Simulation summary

Compound  Space group  Method  Result
SrSc(BO3)2  R-3, No. 148  r2SCAN  Vzz at the Sr nucleus -1.18 ×10²¹ V/m²; ηQ(Sr) 0.00; Sr quadrupolar coupling constant CQ (absolute value) 8.67 MHz; max. NQR freq. (Sr) 1.45 MHz; Vzz at the Sc nucleus -0.87 ×10²¹ V/m²; ηQ(Sc) 0.00
CuMnAsO6  P-31c, No. 163  HSE06  highest Mn on-site moment magnitude within atom-centered spheres 2.54 Bohr magnetons; highest Cu on-site moment magnitude within atom-centered spheres 1.11 Bohr magnetons; highest O on-site moment magnitude within atom-centered spheres 0.13 Bohr magnetons